First-principles data

Crystal & Space group & Method & Result \\
\hline
rhombohedral KTlF$_{2}$ & R$\bar{3}$m & GGA-PBEsol & unit cell volume (hexagonal axes) 236.7 Å³; number of atoms in the cell 12 \\
Mg5SSeTe3 & R3m & DFT-LDA & unit cell volume (hexagonal axes) 878.6 Å³; number of formula units Z 3 \\
monoclinic Cd$_{2}$ZnMgS$_{3}$Se & Cm & GGA-PBEsol & unit cell volume (16 atoms) 376.3 Å³ \\
monoclinic Sn$_{3}$In$_{2}$F$_{8}$ & C2/c & r²SCAN+rVV10 & cell volume V 1138 Å³; number of formula units Z 4 \\
tetragonal Ru$_{5}$TaSi$_{4}$ & P4/mmm & HISS & unit cell volume 126.8 Å³; number of atoms in the cell 10 \\
monoclinic AlInZnSe$_{2}$S$_{2}$ & C2 & MS1 & unit-cell volume 347.0 Å³; number of formula units Z 2 \\
orthorhombic SnPt & Pnma & r2SCAN meta-GGA & conventional cell volume (Z = 4) 156.9 Å³ \\
orthorhombic AlYO$_{3}$ & Imma & GGA-PBE & unit-cell volume 207.8 Å³; number of formula units Z 4 \\
rhombohedral TlAgSe$_{2}$ & R3m & PET-OMat-S (machine-learned potential) & unit cell volume (hexagonal axes) 364.3 Å³; number of formula units Z 3 \\
cubic PbTlI$_{3}$ & Pm$\bar{3}$m & PBE+D3 & conventional cell volume (Z = 1) 241.2 Å³; volume per atom 48.23 Å³ \\
tetragonal Al$_{3}$CuAg & I4mm & PET-OMat-S (machine-learned potential) & volume of the unit cell 154.3 Å³; number of formula units Z 2; volume per atom 15.43 Å³ \\
trigonal FeInCaF$_{6}$ & P3m1 & GGA-PBEsol & unit-cell volume (Z = 1) 124.7 Å³ \\
rhombohedral Ni$_{9}$Mg$_{2}$Nd & R$\bar{3}$m & r2SCAN meta-GGA & conventional cell volume (hexagonal axes, Z = 3) 477.4 Å³ \\
Ir3PtRh4 & R-3m & MACE-MPA-0 (machine-learned potential) & volume of the conventional unit cell (hexagonal axes, Z = 3) 344.6 Å³ \\
tetragonal AgCoTi$_{4}$ & P4/mmm & r2SCAN meta-GGA & unit cell volume 94.60 Å³; number of atoms in the cell 6 \\
Al8CoPtNi2 & C2/m & DFT-LDA & volume of the unit cell (Z = 2) 319.6 Å³; volume per atom 13.32 Å³ \\
orthorhombic AlInPSb & P222$_{1}$ & HSEsol & cell volume V 212.3 Å³; number of formula units Z 2 \\
cubic AlGaCr$_{6}$ & Pm$\bar{3}$ & MACE-MPA-0 (machine-learned potential) & unit cell volume 98.19 Å³; number of formula units Z 1 \\
Cd$_{2}$HfZrN$_{4}$ & P2/m & rev-vdW-DF2 & cell volume V (8 atoms) 103.2 Å³ \\
Ni4ScIn6SnO16 & P2/m & r²SCANh & volume of the unit cell (28 atoms) 344.4 Å³ \\
tetragonal ordered Zr$_{0.5}$Ti$_{1.5}$As & I4mm & r2SCAN meta-GGA & cell volume 202.4 Å³; number of atoms in the cell 12; volume per atom 16.87 Å³ \\
Pb2SSe & P4/nmm & rVV10 & unit cell volume 231.4 Å³; number of formula units Z 2 \\
tetragonal AlPd$_{4}$MgSc$_{2}$ & P4/mmm & r2SCAN meta-GGA & volume of the conventional unit cell 131.1 Å³; number of formula units Z 1 \\
monoclinic ordered Hf$_{0.5}$Ti$_{0.5}$Ge & P2/m & r²SCAN+SOC & unit cell volume (4 atoms) 69.34 Å³ \\
PtZn7 & Fm-3m & GGA-PBEsol & unit-cell volume 442.9 Å³; number of formula units Z 4; volume per atom 13.84 Å³ \\
orthorhombic TiEuN$_{2}$ & Pmmn & r2SCAN meta-GGA & unit cell volume 110.6 Å³; number of atoms in the cell 8; volume per atom 13.82 Å³ \\
LiPa2O5 & C2/c & r2SCAN meta-GGA & cell volume (32 atoms) 381.4 Å³; volume per atom 11.92 Å³ \\
hexagonal NaF & P6$_{3}$/mmc & HSE06 hybrid DFT & unit cell volume (12 atoms) 149.9 Å³; volume per atom 12.49 Å³ \\
rhombohedral Zr$_{6}$In$_{2}$C$_{3}$S$_{6}$ & R$\bar{3}$ & r2SCAN meta-GGA & conventional cell volume (hexagonal axes, Z = 3) 1028 Å³ \\
W2TeSeS2 & Pmn21 & r²SCAN+D4 & unit-cell volume 247.0 Å³; number of formula units Z 2 \\
monoclinic BiCsGeS$_{4}$ & P2$_{1}$/c & r²SCAN+D3 & conventional cell volume (Z = 4) 796.9 Å³; volume per atom 28.46 Å³ \\
anti-CdI2-type Ti$_{2}$O & - & GGA-PBEsol & volume of the conventional unit cell (Z = 1) 35.67 Å³; volume per atom 11.89 Å³ \\